Computed values

- AlI3 (aluminium triiodide) [P21/c]: HSE06 hybrid DFT lattice constant a 10.145 Å, lattice constant b 6.898 Å, lattice constant c 12.734 Å, cell angle β 107.91 degrees
- Hf1 S2 Se4 V2 [P3m1]: SCAN+rVV10 density of states within about 0.2 eV of the Fermi level 0.362 states/eV per atom, spin polarisation near the Fermi level 81.57 %, largest spin moment on one atom 1.400 μB